DFT results

(100) FeSi-type GaPt surface, GaPt-terminated, with GaPt beneath by r2SCAN → surface energy γ 1.15 J/m²
Pd4Ag4Au (I4/mmm) by r2SCAN → bulk modulus B0 142 GPa